First-principles data

1. cubic ZnSc2Se4 in Fd-3m, cubic: DFT-PBEsol unit-cell volume (56 atoms) 1299 Å³
2. Y2GeCl2 in P-3m1: HSEsol conventional cell volume (5 atoms) 134.0 Å³
3. tetragonal K2TlCuCl5 in P4/mmm, tetragonal: r2SCAN+U+rVV10 unit-cell volume (Z = 1) 235.8 Å³
4. monoclinic SrCa3Ti4O12 in Pm, monoclinic: DFT-r2SCAN unit cell volume 227.6 Å³, number of formula units Z 1